{"formula": "Ce2AsBr2", "sg": "P-3m1", "xc": "r²SCAN+rVV10", "energy above hull [meV/atom]": 0.0, "cohesive energy [eV/atom]": 4.88, "states at Fermi level [per eV per atom]": 0.42, "unenhanced Sommerfeld coefficient [mJ/(mol K²)]": 5.00, "density [g/cm³]": 5.45}
{"formula": "Y-Co-Al compound Y2Co3Al", "sg": "P63/mmc, No. 194", "xc": "r2SCAN", "energy above hull [meV/atom]": 37, "cohesive energy [eV/atom]": 4.56, "states at Fermi level [per eV per atom]": 0.59, "unenhanced Sommerfeld coefficient [mJ/(mol K²)]": 8.34, "density [g/cm³]": 6.30}
{"formula": "Y2Ni4ZnGe3", "sg": "P-4m2", "xc": "r2SCAN", "energy above hull [meV/atom]": 0.0, "cohesive energy [eV/atom]": 4.66, "states at Fermi level [per eV per atom]": 0.56, "unenhanced Sommerfeld coefficient [mJ/(mol K²)]": 13.3, "density [g/cm³]": 7.36}
{"formula": "La-Ru-Ga compound La3RuGa2", "sg": "Pnma, No. 62", "xc": "r2SCAN", "energy above hull [meV/atom]": 56, "cohesive energy [eV/atom]": 4.50, "states at Fermi level [per eV per atom]": 0.99, "unenhanced Sommerfeld coefficient [mJ/(mol K²)]": 14.04, "density [g/cm³]": 6.76}
{"formula": "Ba-Cu-Al compound BaCu2Al3", "sg": "Cmcm, No. 63", "xc": "r2SCAN", "energy above hull [meV/atom]": 0.0, "cohesive energy [eV/atom]": 3.77, "states at Fermi level [per eV per atom]": 0.21, "unenhanced Sommerfeld coefficient [mJ/(mol K²)]": 3.00, "density [g/cm³]": 5.02}
{"formula": "Mg-V-Au compound Mg2VAu8", "sg": "C2/m, No. 12", "xc": "r2SCAN", "energy above hull [meV/atom]": 48, "cohesive energy [eV/atom]": 3.52, "states at Fermi level [per eV per atom]": 0.35, "unenhanced Sommerfeld coefficient [mJ/(mol K²)]": 9.2, "density [g/cm³]": 14.71, "formation energy with spin-orbit coupling [eV/atom]": -0.306}
{"formula": "Ti-Ni compound Ti5Ni2", "sg": "C2/c, No. 15", "xc": "r2SCAN", "energy above hull [meV/atom]": 59, "cohesive energy [eV/atom]": 4.86, "states at Fermi level [per eV per atom]": 0.78, "unenhanced Sommerfeld coefficient [mJ/(mol K²)]": 12.81, "density [g/cm³]": 5.54}
{"formula": "Mg-Hf-In compound Mg2HfIn", "sg": "P4/mmm, No. 123", "xc": "r2SCAN", "energy above hull [meV/atom]": 2, "cohesive energy [eV/atom]": 3.18, "states at Fermi level [per eV per atom]": 0.40, "unenhanced Sommerfeld coefficient [mJ/(mol K²)]": 3.76, "density [g/cm³]": 6.75, "formation energy with spin-orbit coupling [eV/atom]": -0.138}
{"formula": "La6CBi2N", "sg": "Fm-3m, No. 225", "xc": "r²SCAN+rVV10", "energy above hull [meV/atom]": 33, "cohesive energy [eV/atom]": 5.22, "states at Fermi level [per eV per atom]": 0.74, "unenhanced Sommerfeld coefficient [mJ/(mol K²)]": 17.3, "density [g/cm³]": 7.78, "formation energy with spin-orbit coupling [eV/atom]": -0.904}
{"formula": "La2Pt4ZnAs3 (lanthanum platinum zinc arsenide)", "sg": "P-4m2, No. 115", "xc": "r2SCAN", "energy above hull [meV/atom]": 108, "cohesive energy [eV/atom]": 5.08, "states at Fermi level [per eV per atom]": 0.44, "unenhanced Sommerfeld coefficient [mJ/(mol K²)]": 10.4, "density [g/cm³]": 11.47, "formation energy with spin-orbit coupling [eV/atom]": -0.987}
{"formula": "V4ZnC2Sb", "sg": "P-6m2", "xc": "r2SCAN", "energy above hull [meV/atom]": 123, "cohesive energy [eV/atom]": 5.08, "states at Fermi level [per eV per atom]": 0.47, "unenhanced Sommerfeld coefficient [mJ/(mol K²)]": 8.88, "density [g/cm³]": 6.74, "formation energy with spin-orbit coupling [eV/atom]": -0.338}
{"formula": "Ca-Ni-Ir-Ga compound CaNiIr2Ga4", "sg": "R-3m, No. 166", "xc": "r2SCAN", "energy above hull [meV/atom]": 73, "cohesive energy [eV/atom]": 4.55, "states at Fermi level [per eV per atom]": 0.50, "unenhanced Sommerfeld coefficient [mJ/(mol K²)]": 9.44, "density [g/cm³]": 9.54, "formation energy with spin-orbit coupling [eV/atom]": -0.500}
{"formula": "LaPd4In2Al", "sg": "R-3m", "xc": "r2SCAN", "energy above hull [meV/atom]": 76, "cohesive energy [eV/atom]": 4.34, "states at Fermi level [per eV per atom]": 0.49, "unenhanced Sommerfeld coefficient [mJ/(mol K²)]": 9.12, "density [g/cm³]": 8.80}
{"formula": "NbVGaC (niobium vanadium gallium carbide)", "sg": "P-6m2, No. 187", "xc": "r2SCAN", "energy above hull [meV/atom]": 31, "cohesive energy [eV/atom]": 5.95, "states at Fermi level [per eV per atom]": 0.46, "unenhanced Sommerfeld coefficient [mJ/(mol K²)]": 4.36, "density [g/cm³]": 7.11}
{"formula": "Ca-Ir-Bi compound Ca4IrBi", "sg": "C2/c, No. 15", "xc": "r2SCAN", "energy above hull [meV/atom]": 36, "cohesive energy [eV/atom]": 3.58, "states at Fermi level [per eV per atom]": 0.41, "unenhanced Sommerfeld coefficient [mJ/(mol K²)]": 5.76, "density [g/cm³]": 5.05, "formation energy with spin-orbit coupling [eV/atom]": -0.603}
{"formula": "CrMn2Ni", "sg": "P4/mmm", "xc": "r2SCAN", "energy above hull [meV/atom]": 0.0, "cohesive energy [eV/atom]": 3.80, "states at Fermi level [per eV per atom]": 0.49, "unenhanced Sommerfeld coefficient [mJ/(mol K²)]": 4.56, "density [g/cm³]": 7.00}
{"formula": "Pt-Au compound Pt3Au7", "sg": "C2/m, No. 12", "xc": "r2SCAN", "energy above hull [meV/atom]": 36, "cohesive energy [eV/atom]": 4.06, "states at Fermi level [per eV per atom]": 0.40, "unenhanced Sommerfeld coefficient [mJ/(mol K²)]": 9.5, "density [g/cm³]": 19.43, "formation energy with spin-orbit coupling [eV/atom]": 0.033}
{"formula": "Mg-Mn-Sn compound MgMnSn", "sg": "Pnma, No. 62", "xc": "r2SCAN", "energy above hull [meV/atom]": 49, "cohesive energy [eV/atom]": 2.85, "states at Fermi level [per eV per atom]": 0.06, "unenhanced Sommerfeld coefficient [mJ/(mol K²)]": 0.45, "density [g/cm³]": 5.14, "formation energy with spin-orbit coupling [eV/atom]": -0.118}
{"formula": "Ba14Cu2In4N7 (barium copper indium nitride)", "sg": "P2/m, No. 10", "xc": "r²SCAN+rVV10", "energy above hull [meV/atom]": 51, "cohesive energy [eV/atom]": 3.67, "states at Fermi level [per eV per atom]": 0.15, "unenhanced Sommerfeld coefficient [mJ/(mol K²)]": 9.7, "density [g/cm³]": 5.52, "experimental value": "Ba14Cu2In4N7 (monoclinic, C2/m): density = 5.481 g/cm³ (single crystal, from X-ray cell)"}
{"formula": "Pd4CuGaAs", "sg": "P4/mmm", "xc": "r2SCAN", "energy above hull [meV/atom]": 33, "cohesive energy [eV/atom]": 4.14, "states at Fermi level [per eV per atom]": 0.39, "unenhanced Sommerfeld coefficient [mJ/(mol K²)]": 6.37, "density [g/cm³]": 10}
{"formula": "Ba-Ag-Sn compound BaAg3Sn", "sg": "Imma, No. 74", "xc": "r2SCAN", "energy above hull [meV/atom]": 99, "cohesive energy [eV/atom]": 3.03, "states at Fermi level [per eV per atom]": 0.37, "unenhanced Sommerfeld coefficient [mJ/(mol K²)]": 4.40, "density [g/cm³]": 7.05, "formation energy with spin-orbit coupling [eV/atom]": -0.250}
{"formula": "Th-Ru-Ga compound ThRuGa2", "sg": "P21/m, No. 11", "xc": "r2SCAN", "energy above hull [meV/atom]": 13, "cohesive energy [eV/atom]": 5.11, "states at Fermi level [per eV per atom]": 0.41, "unenhanced Sommerfeld coefficient [mJ/(mol K²)]": 3.84, "density [g/cm³]": 10.21, "formation energy with spin-orbit coupling [eV/atom]": -0.627}
{"formula": "Mg-Ag-Au-Zn compound Mg3Ag3AuZn2", "sg": "P-62m, No. 189", "xc": "r2SCAN", "energy above hull [meV/atom]": 66, "cohesive energy [eV/atom]": 2.43, "states at Fermi level [per eV per atom]": 0.25, "unenhanced Sommerfeld coefficient [mJ/(mol K²)]": 5.31, "density [g/cm³]": 7.80, "formation energy with spin-orbit coupling [eV/atom]": -0.199}
{"formula": "Mg5Bi2", "sg": "C2/c", "xc": "r²SCAN+rVV10", "energy above hull [meV/atom]": 146, "cohesive energy [eV/atom]": 2.10, "states at Fermi level [per eV per atom]": 0.38, "unenhanced Sommerfeld coefficient [mJ/(mol K²)]": 6.30, "density [g/cm³]": 5.11, "formation energy with spin-orbit coupling [eV/atom]": -0.059}